Simulation summary

Crystal; Symmetry; Case; Functional; Largest magnetic moment on any atom calculated with PBEsol+U+V [μ_B]
Ba3V2O7; I4/mmm, no. 139; element: V; PBEsol+U+V (U and V by linear response); 0.81